Calculated properties

Task: estimate the r2SCAN meta-GGA result for rhombohedral Ta₄Nb₃Co₆ in R3̄m, rhombohedral.
Answer: log moment slope with log volume 15.7 and hydrostatic bulk modulus 159 GPa

Q: What does r2SCAN meta-GGA give for tetragonal TiFe₆Ga in P4/mmm, tetragonal?
A: The permittivity at 633 nm (ε1) is -3.4 and the permittivity at 633 nm (ε2) is 25.

Q: What does r2SCAN+rVV10 with HSE06 band edges give for Ca₂SnO₄(111) contacted by hexagonal NbN(101̄0) (remark: this method failed a lab check: a barrier's change between two metals on one substrate)?
A: The electron barrier is 1.16 eV and the hole barrier is 3.31 eV.

Q: What does r2SCAN meta-GGA give for orthorhombic IrPdGe in Pnma, orthorhombic?
A: The formation energy is -0.31 eV per atom.